{"compound": "Pb3SeTe2", "space_group": "P-3m1", "method": "PBEsol", "wavenumber of the lowest-lying optical phonon at the Brillouin zone centre (negative if imaginary) [1/cm]": 44.55}
{"compound": "KEuPO4", "space_group": "#62", "method": "r²SCAN shifted to the HSE06 gap", "refractive index n_a at 589 nm": 1.72, "n_b(589 nm)": 1.70, "index of refraction along c at a wavelength of 589 nm": 1.71}
{"compound": "Cd0.8125Mg0.1875S0.9375Te0.0625/indium phosphide heterostructure, pseudomorphic on InP(110)", "method": "HSE06 + SOC", "E_v(first layer) - E_v(second layer) [eV]": -0.768, "computed band gap E_g of the first layer [eV]": 2.119, "computed band gap E_g of the second layer [eV]": 1.384}
{"compound": "MgPdGa", "space_group": "I4mm", "method": "vdW-DF-C09", "density of states within about 0.4 eV of the Fermi energy [states/eV per atom]": 0.283}
{"compound": "LiNiOF2", "space_group": "#14", "method": "r²SCAN+U shifted to the HSE06 gap", "direct absorption onset at α = 1 μm⁻¹ [eV]": 4.86, "computed absorption onset energy minus bandgap [eV]": 0.09, "direct absorption onset at α = 10 μm⁻¹ [eV]": 5.20, "direct-transition absorption coefficient α(589 nm) [per μm]": 0.00, "ideal solar cell efficiency for a 0.5 μm thick absorber with direct absorption only [%]": 0.0}
{"compound": "BaPt2BiAs", "space_group": "#11", "method": "r²SCAN", "ε_2^inter(0.5 eV)": 50, "ε_2^inter(0.75 eV)": 40, "ε_2^inter(1 eV)": 32, "ε_2^inter(1.25 eV)": 21, "ε_2^inter(1.5 eV)": 14, "ε_2^inter(2 eV)": 11}
{"compound": "NiPt5", "space_group": "#123", "method": "r²SCAN", "bare intraband plasma frequency ħω_p [eV]": 7.19, "smallest principal Drude plasma energy ħω_p [eV]": 6.45, "Q_LSP (−ε′/ε″) at 633 nm": 0.87, "solar absorptivity of the opaque material [%]": 23, "VLT (10 nm film) [%]": 18, "width of the hyperbolic region [eV]": 0.00}
{"compound": "Li2FeSiO4 (lithium iron orthosilicate)", "space_group": "#14", "system": "at a temperature of 600 K", "method": "r²SCAN+U", "lattice contribution to the thermal conductivity along a within one grain of size 100 nm [W/(m·K)]": 3.7, "κ_L ∥ b (within one 100 nm grain) [W/(m·K)]": 2.7, "intragranular κ_lat along the c axis (grain size 100 nm) [W/(m·K)]": 2.5}
{"compound": "P63/mmc Hf(10-11) on P63/mmc InGaO3(10-10)", "method": "r²SCAN+rVV10 with HSE06 band edges", "remark": "this method failed a lab check: a barrier's change between two metals on one substrate", "electron barrier height [eV]": 0.03, "hole barrier height [eV]": 3.27}
{"compound": "CaMg2As2", "space_group": "#164", "system": "2p3/2 core orbital of calcium", "method": "HSE06", "VBM-referenced binding energy (BE) [eV]": 345.23}
{"compound": "chlorosodalite (Na4Al3Si3O12Cl)", "measured": "bulk modulus = 52 GPa (sodalite)", "method": "r²SCAN", "bulk modulus K [GPa]": 59}
{"compound": "C10H18N2NiO8", "space_group": "#14", "method": "r²SCAN+rVV10", "effective hole mass along the crystallographic c axis [m₀]": 0.91, "hole eff. mass (b direction) [m₀]": 2.3}
{"compound": "SnSbO4", "space_group": "I41md", "method": "r²SCAN", "5p-projected electron count per Sb site in the occupied bands": 1.2, "mean energy of the filled antimony 5p states measured from the Fermi level [eV]": -7.39, "2p-projected electron count per O site in the occupied bands": 5.0, "mean energy of the filled oxygen 2p states measured from the Fermi level [eV]": -5.71}
{"compound": "SnGeAs2", "space_group": "Ima2", "method": "r²SCAN", "bulk modulus K [GPa]": 65}
{"compound": "Ca4Ti4O11", "space_group": "#1", "system": "(001) slab, O-terminated, with 2 Ti beneath and, on the other side, terminated by 2 O, with 2 Ca beneath", "method": "r²SCAN", "averaged surface energy E_surf [J/m^2]": 1.10, "isotropic part of the mean tensile surface stress [N/m]": 0.7}
{"compound": "La3Rh2Ge3", "space_group": "#63", "method": "r²SCAN", "mean imaginary dielectric constant ε₂ due to interband transitions at wavelengths of 800 to 2500 nm": 32}
{"compound": "Na6GaP3", "space_group": "#2", "method": "r²SCAN", "average partial charge on sodium by Bader partitioning [e]": 0.80, "average partial charge on gallium by Bader partitioning [e]": 0.58, "average partial charge on phosphorus by Bader partitioning [e]": -1.80}
{"compound": "HfMnFe4", "space_group": "#216", "method": "r²SCAN", "ε_2^inter(0.5 eV)": 80, "ε_2^inter(0.75 eV)": 59, "ε_2^inter(1 eV)": 50, "ε_2^inter(1.25 eV)": 37, "ε_2^inter(1.5 eV)": 30, "ε_2^inter(2 eV)": 29}
{"compound": "C3Si7", "space_group": "#8", "method": "PET-OMat-S (machine-learned potential)", "E_f [eV per atom]": 0.13}
{"compound": "GdPd2Si2", "space_group": "#139", "system": "uniaxial [001] strain of -3%", "method": "PBEsol", "average Poisson strain [%]": 1.397}
{"compound": "Ba2MgBi2", "space_group": "Cmc21", "method": "r²SCAN+rVV10", "remark": "without LO-TO splitting", "highest Γ-point phonon frequency [1/cm]": 219}
{"compound": "BaSi2As2", "space_group": "P42mc", "method": "r²SCAN+rVV10", "hole eff. mass (ab plane) [m₀]": 0.29, "effective hole mass along the crystallographic c axis [m₀]": 0.26}
{"compound": "Hf3Au2", "space_group": "#139", "method": "HSE06", "remark": "without LO-TO splitting", "highest Γ-point phonon frequency [1/cm]": 140}
{"compound": "Sr3In3Al2", "space_group": "#63", "method": "r²SCAN", "bare intraband plasma frequency ħω_p [eV]": 2.58, "smallest principal Drude plasma energy ħω_p [eV]": 1.73, "lowest volume plasmon energy E_p [eV]": 11.14, "solar absorptivity of the opaque material [%]": 44, "VLT (10 nm film) [%]": 19, "width of the hyperbolic region [eV]": 0.00}
{"compound": "Fe3Al2Si3O12", "space_group": "#9", "method": "r²SCAN+U", "average on-site force constant of Fe [N/m]": 118, "average on-site force constant of Al [N/m]": 324, "average on-site force constant of Si [N/m]": 721, "average on-site force constant of O [N/m]": 311}
{"compound": "beta-gallium sesquioxide", "space_group": "#12", "system": "F replacing O complexed with Li replacing Ga", "method": "PBE0", "binding energy ((F_O-Li_Ga)^{••} from F_O^{•} + Li_Ga^{•}, energy cost of separating the pair) [eV]": 0.33, "binding energy ((F_O-Li_Ga)^{•} from F_O^{•} + Li_Ga^{×}, energy cost of separating the pair) [eV]": 1.08, "binding energy ((F_O-Li_Ga)^{×} from F_O^{•} + Li_Ga′, energy cost of separating the pair) [eV]": 1.37, "binding energy ((F_O-Li_Ga)′ from F_O^{•} + Li_Ga′′, energy cost of separating the pair) [eV]": 1.64}
{"compound": "TiC", "space_group": "P63/mmc", "method": "MS-B86bl", "density of states within about 0.2 eV of the Fermi energy [states/eV per atom]": 0.248, "average Fermi velocity [10⁵ m/s]": 4.439, "total energy with respect to the NaCl-type structure [meV per atom]": 440.8}
{"compound": "Sc2Pt3Si2", "space_group": "#55", "system": "CB electrons", "method": "HSE06 + SOC", "(S²σ/τ)_max at room temperature [×10¹⁰ W/(m K² s)]": 0.35, "(S²σ/τ)_max at T = 600 K [×10¹⁰ W/(m K² s)]": 0.63, "(S²σ/τ)_max at T = 900 K [×10¹⁰ W/(m K² s)]": 0.42}
{"compound": "Cs2Hg3Sn2S8", "space_group": "#2", "system": "free holes", "method": "HSE06 + SOC", "(S²σ/τ)_max at room temperature [×10¹⁰ W/(m K² s)]": 7.6, "(S²σ/τ)_max at T = 900 K [×10¹⁰ W/(m K² s)]": 21}
{"compound": "MoSi2-type Au2Al", "space_group": "I4/mmm", "measured": "Au2Al (phase not stated): formation enthalpy = -25 kcal/mol, or -0.361 eV/atom (298 K)", "method": "RPA@r²SCAN", "E_f [eV per atom]": -0.32}
{"compound": "Fe3PdP", "space_group": "#221", "method": "HSE12", "mean atomic volume [A^3/atom]": 15.7}
{"compound": "BaSr3Ti4O12", "space_group": "#107", "method": "r²SCAN", "dimensionless Fröhlich hole–LO-phonon coupling strength": 3.1, "electron Fröhlich coupling constant": 2.1}